Computed values

According to r2SCAN meta-GGA, UCoGe (P63/mmc) has a U spin moment magnitude (with SOC) of 1.95 μB, a Co spin moment magnitude (with SOC) of 1.42 μB and a total spin moment (SOC included) of 0.92 μB per formula unit.
At the r2SCAN+rVV10 level, the potassium lead plutonium selenide K$_2$PbPuSe$_4$ (No. 10) shows a Pu spin moment magnitude (with SOC) of 4.03 μB.
At the r2SCAN meta-GGA level, the lead cobalt protactinium sulfide Pb$_2$CoPaS$_5$ (No. 36) shows a Co spin moment magnitude (with SOC) of 1.93 μB.